Compound	Space group	Theory	Remark	Result
ZnMgTe₂	R3m	r2SCAN + SOC	-	a-axis electrical conductivity per relaxation time σ/τ of the undoped material at 900 K 0.00018 ×10¹⁸ per Ω m s; c-axis electrical conductivity per relaxation time σ/τ of the undoped material at 900 K 9e-05 ×10¹⁸ per Ω m s
SnAu₃P₇	P2₁/m	r2SCAN + SOC	The undoped crystal's own electrons and holes change the coefficient by 10 μV/K or more up to 10¹⁹ per cm³ at 300 K, up to 10²⁰ at 600 K and up to 10²⁰ at 900 K, and the second set's often at heavier doping and lower temperature too. Those values, of which some even have their sign reversed, hang on the gap, and on giving electrons and holes the same relaxation time. r2SCAN usually makes a gap too narrow. HSE06 gives these bands a gap of 0.47 eV	ratio of electrical conductivity to relaxation time along the highest-conductivity axis at room temperature without doping 0.26 ×10¹⁸ per Ω m s; ratio of electrical conductivity to relaxation time along the highest-conductivity axis at 600 K without doping 2.3 ×10¹⁸ per Ω m s; ratio of electrical conductivity to relaxation time along the highest-conductivity axis at 900 K without doping 5.8 ×10¹⁸ per Ω m s; σ/τ (no doping, second principal direction, T = 300 K) 0.26 ×10¹⁸ per Ω m s; σ/τ (no doping, second principal direction, T = 600 K) 2.2 ×10¹⁸ per Ω m s; σ/τ (no doping, second principal direction, T = 900 K) 5.2 ×10¹⁸ per Ω m s
Zn₂SiTe₄	I-42m	HSE06 + SOC	-	a-axis electrical conductivity per relaxation time σ/τ of the undoped material at 900 K 0.00017 ×10¹⁸ per Ω m s; c-axis electrical conductivity per relaxation time σ/τ of the undoped material at 900 K 0.00016 ×10¹⁸ per Ω m s
GaHg₂CuS₄	I-4	r2SCAN + SOC	The undoped crystal's own electrons and holes change the coefficient by 10 μV/K or more up to 10¹⁸ per cm³ at 300 K, up to 10²⁰ at 600 K and up to 10²⁰ at 900 K, and the second set's often at heavier doping and lower temperature too. Those values, of which some even have their sign reversed, hang on the gap, and on giving electrons and holes the same relaxation time. r2SCAN usually makes a gap too narrow. HSE06 gives these bands a gap of 0.97 eV	a-axis electrical conductivity per relaxation time σ/τ of the undoped material at room temperature 0.079 ×10¹⁸ per Ω m s; a-axis electrical conductivity per relaxation time σ/τ of the undoped material at 600 K 0.80 ×10¹⁸ per Ω m s; a-axis electrical conductivity per relaxation time σ/τ of the undoped material at 900 K 2.1 ×10¹⁸ per Ω m s; c-axis electrical conductivity per relaxation time σ/τ of the undoped material at room temperature 0.066 ×10¹⁸ per Ω m s; c-axis electrical conductivity per relaxation time σ/τ of the undoped material at 600 K 0.69 ×10¹⁸ per Ω m s; c-axis electrical conductivity per relaxation time σ/τ of the undoped material at 900 K 1.9 ×10¹⁸ per Ω m s
SnGaCa	P6₃/mmc	HSE06 + SOC	-	a-axis electrical conductivity per relaxation time σ/τ of the undoped material at room temperature 57 ×10¹⁸ per Ω m s; a-axis electrical conductivity per relaxation time σ/τ of the undoped material at 600 K 60 ×10¹⁸ per Ω m s; a-axis electrical conductivity per relaxation time σ/τ of the undoped material at 900 K 63 ×10¹⁸ per Ω m s; c-axis electrical conductivity per relaxation time σ/τ of the undoped material at 900 K 82 ×10¹⁸ per Ω m s
MgSrSi	Pnma	HSE06 + SOC	-	σ/τ at zero doping and T = 300 K 0.0019 ×10¹⁸ per Ω m s; σ/τ at zero doping and T = 600 K 0.17 ×10¹⁸ per Ω m s; σ/τ at zero doping and T = 900 K 1.0 ×10¹⁸ per Ω m s
CdBeGe₂As₄	I-4	HSE06 + SOC	-	σ/τ at zero doping and T = 600 K 0.00050 ×10¹⁸ per Ω m s; σ/τ at zero doping and T = 900 K 0.020 ×10¹⁸ per Ω m s
ScCuTe₂	C2/m	r2SCAN + SOC	The undoped crystal's own electrons and holes change the coefficient by 10 μV/K or more up to 10¹⁸ per cm³ at 300 K, up to 10¹⁹ at 600 K and up to 10²⁰ at 900 K, and the second set's often at heavier doping and lower temperature too. Those values hang on the gap, and on giving electrons and holes the same relaxation time. r2SCAN usually makes a gap too narrow. HSE06 gives these bands a gap of 0.48 eV	σ/τ at zero doping and T = 300 K 0.20 ×10¹⁸ per Ω m s; σ/τ at zero doping and T = 600 K 1.7 ×10¹⁸ per Ω m s; σ/τ at zero doping and T = 900 K 4.6 ×10¹⁸ per Ω m s
HgAg₂SiSeS₃	Cm	r2SCAN + SOC	The undoped crystal's own electrons and holes change the coefficient by 10 μV/K or more up to 10¹⁸ per cm³ at 600 K and up to 10¹⁹ at 900 K, and the second set's often at heavier doping and lower temperature too. Those values, of which some even have their sign reversed, hang on the gap, and on giving electrons and holes the same relaxation time. r2SCAN usually makes a gap too narrow. HSE06 gives these bands a gap of 1.33 eV	ratio of electrical conductivity to relaxation time along the highest-conductivity axis at 600 K without doping 0.0092 ×10¹⁸ per Ω m s; ratio of electrical conductivity to relaxation time along the highest-conductivity axis at 900 K without doping 0.15 ×10¹⁸ per Ω m s; σ/τ (no doping, second principal direction, T = 600 K) 0.0091 ×10¹⁸ per Ω m s; σ/τ (no doping, second principal direction, T = 900 K) 0.15 ×10¹⁸ per Ω m s; intrinsic conductivity per relaxation time σ/τ at 600 K along the least conductive axis 0.0050 ×10¹⁸ per Ω m s; intrinsic conductivity per relaxation time σ/τ at 900 K along the least conductive axis 0.079 ×10¹⁸ per Ω m s
SrCuScSeS2	Cmcm	r2SCAN + SOC	The undoped crystal's own electrons and holes change the coefficient by 10 μV/K or more up to 10¹⁸ per cm³ at 900 K, and the second set's often at heavier doping and lower temperature too. Those values hang on the gap, and on giving electrons and holes the same relaxation time. r2SCAN usually makes a gap too narrow. HSE06 gives these bands a gap of 1.68 eV	a-axis electrical conductivity per relaxation time σ/τ of the undoped material at 600 K 0.00044 ×10¹⁸ per Ω m s; a-axis electrical conductivity per relaxation time σ/τ of the undoped material at 900 K 0.024 ×10¹⁸ per Ω m s; σb/τ (undoped, 600 K) 7e-05 ×10¹⁸ per Ω m s; σb/τ (undoped, 900 K) 0.0033 ×10¹⁸ per Ω m s; c-axis electrical conductivity per relaxation time σ/τ of the undoped material at 600 K 0.00019 ×10¹⁸ per Ω m s; c-axis electrical conductivity per relaxation time σ/τ of the undoped material at 900 K 0.011 ×10¹⁸ per Ω m s
YPdAs	Pnma	r2SCAN + SOC	The undoped crystal's own electrons and holes change the coefficient by 10 μV/K or more up to 10¹⁹ per cm³ at 300 K, up to 10²⁰ at 600 K and up to 10²⁰ at 900 K, and the second set's often at heavier doping and lower temperature too. Those values, of which some even have their sign reversed, hang on the gap, and on giving electrons and holes the same relaxation time. r2SCAN can close a real gap. HSE06 gives these bands a gap of 0.02 eV	a-axis electrical conductivity per relaxation time σ/τ of the undoped material at room temperature 0.83 ×10¹⁸ per Ω m s; a-axis electrical conductivity per relaxation time σ/τ of the undoped material at 600 K 2.4 ×10¹⁸ per Ω m s; a-axis electrical conductivity per relaxation time σ/τ of the undoped material at 900 K 4.3 ×10¹⁸ per Ω m s; σb/τ (undoped, 300 K) 5.7 ×10¹⁸ per Ω m s; σb/τ (undoped, 600 K) 15 ×10¹⁸ per Ω m s; σb/τ (undoped, 900 K) 23 ×10¹⁸ per Ω m s
ZrSiSe	P4/nmm	HSE06 + SOC	-	σ/τ at zero doping and T = 300 K 70 ×10¹⁸ per Ω m s; σ/τ at zero doping and T = 600 K 99 ×10¹⁸ per Ω m s; σ/τ at zero doping and T = 900 K 130 ×10¹⁸ per Ω m s
CdHgTe₂	Cm	HSE06 + SOC	-	ratio of electrical conductivity to relaxation time along the highest-conductivity axis at room temperature without doping 0.00016 ×10¹⁸ per Ω m s; ratio of electrical conductivity to relaxation time along the highest-conductivity axis at 600 K without doping 0.036 ×10¹⁸ per Ω m s; ratio of electrical conductivity to relaxation time along the highest-conductivity axis at 900 K without doping 0.26 ×10¹⁸ per Ω m s; σ/τ (no doping, second principal direction, T = 300 K) 0.00015 ×10¹⁸ per Ω m s; σ/τ (no doping, second principal direction, T = 600 K) 0.034 ×10¹⁸ per Ω m s; σ/τ (no doping, second principal direction, T = 900 K) 0.25 ×10¹⁸ per Ω m s
Ga₅Ca₃	Cmcm	HSE06 + SOC	-	σ/τ at zero doping and T = 300 K 200 ×10¹⁸ per Ω m s; σ/τ at zero doping and T = 600 K 190 ×10¹⁸ per Ω m s; σ/τ at zero doping and T = 900 K 190 ×10¹⁸ per Ω m s
Sc₂S₃	C2/m	r2SCAN + SOC	-	σ/τ at zero doping and T = 600 K 2.5e-05 ×10¹⁸ per Ω m s; σ/τ at zero doping and T = 900 K 0.0034 ×10¹⁸ per Ω m s
SnAuTm	F-43m	r2SCAN + SOC	The undoped crystal's own electrons and holes change the coefficient by 10 μV/K or more up to 10²⁰ per cm³ at 300 K, up to 10²⁰ at 600 K and up to 10²⁰ at 900 K, and the second set's often at heavier doping and lower temperature too. Those values, of which some even have their sign reversed, hang on the overlap, and on giving electrons and holes the same relaxation time. r2SCAN can close a real gap. In the DFT code and without spin-orbit coupling, HSE06 gives these bands a gap of 0.19 eV	σ/τ at zero doping and T = 300 K 6.6 ×10¹⁸ per Ω m s; σ/τ at zero doping and T = 600 K 11 ×10¹⁸ per Ω m s; σ/τ at zero doping and T = 900 K 17 ×10¹⁸ per Ω m s
Ag₂TeS	Cmc2₁	r2SCAN + SOC	The undoped crystal's own electrons and holes change the coefficient by 10 μV/K or more up to 10²⁰ per cm³ at 300 K, up to 10²⁰ at 600 K and up to 10²¹ at 900 K, and the second set's often at heavier doping and lower temperature too. Those values, of which some even have their sign reversed, hang on the overlap, and on giving electrons and holes the same relaxation time. r2SCAN can close a real gap. HSE06 gives these bands no gap	a-axis electrical conductivity per relaxation time σ/τ of the undoped material at room temperature 49 ×10¹⁸ per Ω m s; a-axis electrical conductivity per relaxation time σ/τ of the undoped material at 600 K 51 ×10¹⁸ per Ω m s; a-axis electrical conductivity per relaxation time σ/τ of the undoped material at 900 K 53 ×10¹⁸ per Ω m s; σb/τ (undoped, 300 K) 49 ×10¹⁸ per Ω m s; σb/τ (undoped, 600 K) 50 ×10¹⁸ per Ω m s; σb/τ (undoped, 900 K) 52 ×10¹⁸ per Ω m s
Sc₄Te₅S	C2/m	r2SCAN + SOC	The undoped crystal's own electrons and holes change the coefficient by 10 μV/K or more up to 10²¹ per cm³ at 300 K, up to 10²¹ at 600 K and up to 10²¹ at 900 K, and the second set's often at heavier doping and lower temperature too. Those values, of which some even have their sign reversed, hang on the overlap, and on giving electrons and holes the same relaxation time. r2SCAN can close a real gap	intrinsic conductivity per relaxation time σ/τ at room temperature along the least conductive axis 27 ×10¹⁸ per Ω m s; intrinsic conductivity per relaxation time σ/τ at 600 K along the least conductive axis 25 ×10¹⁸ per Ω m s; intrinsic conductivity per relaxation time σ/τ at 900 K along the least conductive axis 26 ×10¹⁸ per Ω m s
ZnBaSi	P6₃/mmc	r2SCAN + SOC	The undoped crystal's own electrons and holes change the coefficient by 10 μV/K or more up to 10²¹ per cm³ at 300 K, up to 10²¹ at 600 K and up to 10²¹ at 900 K, and the second set's often at heavier doping and lower temperature too. Those values, of which some even have their sign reversed, hang on the overlap, and on giving electrons and holes the same relaxation time. r2SCAN can close a real gap. HSE06 gives these bands no gap	a-axis electrical conductivity per relaxation time σ/τ of the undoped material at room temperature 120 ×10¹⁸ per Ω m s; a-axis electrical conductivity per relaxation time σ/τ of the undoped material at 600 K 120 ×10¹⁸ per Ω m s; a-axis electrical conductivity per relaxation time σ/τ of the undoped material at 900 K 120 ×10¹⁸ per Ω m s; c-axis electrical conductivity per relaxation time σ/τ of the undoped material at room temperature 34 ×10¹⁸ per Ω m s; c-axis electrical conductivity per relaxation time σ/τ of the undoped material at 600 K 34 ×10¹⁸ per Ω m s; c-axis electrical conductivity per relaxation time σ/τ of the undoped material at 900 K 34 ×10¹⁸ per Ω m s
Zr2SeS3	C2/m	HSE06 + SOC	-	ratio of electrical conductivity to relaxation time along the highest-conductivity axis at 600 K without doping 4.9e-05 ×10¹⁸ per Ω m s; ratio of electrical conductivity to relaxation time along the highest-conductivity axis at 900 K without doping 0.0059 ×10¹⁸ per Ω m s; σ/τ (no doping, second principal direction, T = 600 K) 4.6e-05 ×10¹⁸ per Ω m s; σ/τ (no doping, second principal direction, T = 900 K) 0.0052 ×10¹⁸ per Ω m s; intrinsic conductivity per relaxation time σ/τ at 600 K along the least conductive axis 2.2e-05 ×10¹⁸ per Ω m s; intrinsic conductivity per relaxation time σ/τ at 900 K along the least conductive axis 0.0028 ×10¹⁸ per Ω m s
InBiSe₂	R3m	r2SCAN + SOC	The undoped crystal's own electrons and holes change the coefficient by 10 μV/K or more up to 10¹⁸ per cm³ at 300 K, up to 10¹⁹ at 600 K and up to 10²⁰ at 900 K, and the second set's often at heavier doping and lower temperature too. Those values hang on the gap, and on giving electrons and holes the same relaxation time. r2SCAN usually makes a gap too narrow. HSE06 gives these bands a gap of 0.20 eV	σ/τ at zero doping and T = 300 K 0.041 ×10¹⁸ per Ω m s; σ/τ at zero doping and T = 600 K 0.83 ×10¹⁸ per Ω m s; σ/τ at zero doping and T = 900 K 3.4 ×10¹⁸ per Ω m s
IrAuSe₂	R-3m	HSE06 + SOC	-	a-axis electrical conductivity per relaxation time σ/τ of the undoped material at 900 K 0.0031 ×10¹⁸ per Ω m s; c-axis electrical conductivity per relaxation time σ/τ of the undoped material at 900 K 0.0050 ×10¹⁸ per Ω m s
CaZn2Sb2	P-3m1	r2SCAN + SOC	The undoped crystal's own electrons and holes change the coefficient by 10 μV/K or more up to 10¹⁹ per cm³ at 300 K, up to 10¹⁹ at 600 K and up to 10²⁰ at 900 K, and the second set's often at heavier doping and lower temperature too. Those values, of which some even have their sign reversed, hang on the overlap, and on giving electrons and holes the same relaxation time. r2SCAN can close a real gap. HSE06 gives these bands a gap of 0.27 eV	a-axis electrical conductivity per relaxation time σ/τ of the undoped material at room temperature 1.9 ×10¹⁸ per Ω m s; a-axis electrical conductivity per relaxation time σ/τ of the undoped material at 600 K 5.1 ×10¹⁸ per Ω m s; a-axis electrical conductivity per relaxation time σ/τ of the undoped material at 900 K 9.7 ×10¹⁸ per Ω m s; c-axis electrical conductivity per relaxation time σ/τ of the undoped material at room temperature 0.45 ×10¹⁸ per Ω m s; c-axis electrical conductivity per relaxation time σ/τ of the undoped material at 600 K 1.6 ×10¹⁸ per Ω m s; c-axis electrical conductivity per relaxation time σ/τ of the undoped material at 900 K 3.5 ×10¹⁸ per Ω m s
PbAgPr	P6₃mc	r2SCAN + SOC	The undoped crystal's own electrons and holes change the coefficient by 10 μV/K or more up to 10²⁰ per cm³ at 300 K, up to 10²⁰ at 600 K and up to 10²⁰ at 900 K, and the second set's often at heavier doping and lower temperature too. Those values, of which some even have their sign reversed, hang on the overlap, and on giving electrons and holes the same relaxation time. r2SCAN can close a real gap. In the DFT code and without spin-orbit coupling, HSE06 gives these bands no gap	σ/τ at zero doping and T = 300 K 41 ×10¹⁸ per Ω m s; σ/τ at zero doping and T = 600 K 42 ×10¹⁸ per Ω m s; σ/τ at zero doping and T = 900 K 44 ×10¹⁸ per Ω m s
Zn₄CdSe₅	R3m	HSE06 + SOC	-	a-axis electrical conductivity per relaxation time σ/τ of the undoped material at 900 K 5.9e-05 ×10¹⁸ per Ω m s; c-axis electrical conductivity per relaxation time σ/τ of the undoped material at 900 K 5e-05 ×10¹⁸ per Ω m s
Ca3PbH2	Cmcm	r2SCAN + SOC	The undoped crystal's own electrons and holes change the coefficient by 10 μV/K or more up to 10¹⁸ per cm³ at 300 K, up to 10¹⁹ at 600 K and up to 10²⁰ at 900 K, and the second set's often at heavier doping and lower temperature too. Those values, of which some even have their sign reversed, hang on the gap, and on giving electrons and holes the same relaxation time. r2SCAN usually makes a gap too narrow. HSE06 gives these bands a gap of 0.26 eV	c-axis electrical conductivity per relaxation time σ/τ of the undoped material at room temperature 0.11 ×10¹⁸ per Ω m s; c-axis electrical conductivity per relaxation time σ/τ of the undoped material at 600 K 1.2 ×10¹⁸ per Ω m s; c-axis electrical conductivity per relaxation time σ/τ of the undoped material at 900 K 3.9 ×10¹⁸ per Ω m s
SrTa2N4	Cmcm	r2SCAN + SOC	The undoped crystal's own electrons and holes change the coefficient by 10 μV/K or more up to 10¹⁸ per cm³ at 600 K and up to 10¹⁹ at 900 K, and the second set's often at heavier doping and lower temperature too. Those values, of which some even have their sign reversed, hang on the gap, and on giving electrons and holes the same relaxation time. r2SCAN usually makes a gap too narrow. HSE06 gives these bands a gap of 1.15 eV	a-axis electrical conductivity per relaxation time σ/τ of the undoped material at room temperature 1.8e-05 ×10¹⁸ per Ω m s; a-axis electrical conductivity per relaxation time σ/τ of the undoped material at 600 K 0.028 ×10¹⁸ per Ω m s; a-axis electrical conductivity per relaxation time σ/τ of the undoped material at 900 K 0.42 ×10¹⁸ per Ω m s; σb/τ (undoped, 300 K) 7.4e-06 ×10¹⁸ per Ω m s; σb/τ (undoped, 600 K) 0.012 ×10¹⁸ per Ω m s; σb/τ (undoped, 900 K) 0.17 ×10¹⁸ per Ω m s
AgHg2InSe4	Cm	r2SCAN + SOC	The undoped crystal's own electrons and holes change the coefficient by 10 μV/K or more up to 10¹⁹ per cm³ at 300 K, up to 10²⁰ at 600 K and up to 10²⁰ at 900 K, and the second set's often at heavier doping and lower temperature too. Those values, of which some even have their sign reversed, hang on the gap, and on giving electrons and holes the same relaxation time. r2SCAN usually makes a gap too narrow. HSE06 gives these bands a gap of 0.23 eV	ratio of electrical conductivity to relaxation time along the highest-conductivity axis at room temperature without doping 1.9 ×10¹⁸ per Ω m s; ratio of electrical conductivity to relaxation time along the highest-conductivity axis at 600 K without doping 4.1 ×10¹⁸ per Ω m s; ratio of electrical conductivity to relaxation time along the highest-conductivity axis at 900 K without doping 6.4 ×10¹⁸ per Ω m s; σ/τ (no doping, second principal direction, T = 300 K) 0.73 ×10¹⁸ per Ω m s; σ/τ (no doping, second principal direction, T = 600 K) 2.1 ×10¹⁸ per Ω m s; σ/τ (no doping, second principal direction, T = 900 K) 3.8 ×10¹⁸ per Ω m s
SnMgCu₂Te₄	I-42m	r2SCAN + SOC	The undoped crystal's own electrons and holes change the coefficient by 10 μV/K or more up to 10¹⁹ per cm³ at 600 K and up to 10²⁰ at 900 K, and the second set's often at heavier doping and lower temperature too. Those values, of which some even have their sign reversed, hang on the gap, and on giving electrons and holes the same relaxation time. r2SCAN usually makes a gap too narrow. HSE06 gives these bands a gap of 0.75 eV	a-axis electrical conductivity per relaxation time σ/τ of the undoped material at room temperature 0.010 ×10¹⁸ per Ω m s; a-axis electrical conductivity per relaxation time σ/τ of the undoped material at 600 K 0.37 ×10¹⁸ per Ω m s; a-axis electrical conductivity per relaxation time σ/τ of the undoped material at 900 K 1.6 ×10¹⁸ per Ω m s; c-axis electrical conductivity per relaxation time σ/τ of the undoped material at room temperature 0.0095 ×10¹⁸ per Ω m s; c-axis electrical conductivity per relaxation time σ/τ of the undoped material at 600 K 0.32 ×10¹⁸ per Ω m s; c-axis electrical conductivity per relaxation time σ/τ of the undoped material at 900 K 1.3 ×10¹⁸ per Ω m s
CdCu₂SiTeS₃	Cm	HSE06 + SOC	-	ratio of electrical conductivity to relaxation time along the highest-conductivity axis at 900 K without doping 0.00027 ×10¹⁸ per Ω m s; σ/τ (no doping, second principal direction, T = 900 K) 0.00017 ×10¹⁸ per Ω m s; intrinsic conductivity per relaxation time σ/τ at 900 K along the least conductive axis 0.00014 ×10¹⁸ per Ω m s
SrRh2Ga2	Fddd	HSE06 + SOC	-	a-axis electrical conductivity per relaxation time σ/τ of the undoped material at room temperature 0.42 ×10¹⁸ per Ω m s; a-axis electrical conductivity per relaxation time σ/τ of the undoped material at 600 K 3.0 ×10¹⁸ per Ω m s; a-axis electrical conductivity per relaxation time σ/τ of the undoped material at 900 K 10 ×10¹⁸ per Ω m s; σb/τ (undoped, 300 K) 0.94 ×10¹⁸ per Ω m s; σb/τ (undoped, 600 K) 4.6 ×10¹⁸ per Ω m s; σb/τ (undoped, 900 K) 12 ×10¹⁸ per Ω m s
PtSiS	Pca2₁	HSE06 + SOC	-	a-axis electrical conductivity per relaxation time σ/τ of the undoped material at 900 K 0.00016 ×10¹⁸ per Ω m s; σb/τ (undoped, 900 K) 0.00014 ×10¹⁸ per Ω m s; c-axis electrical conductivity per relaxation time σ/τ of the undoped material at 900 K 0.00016 ×10¹⁸ per Ω m s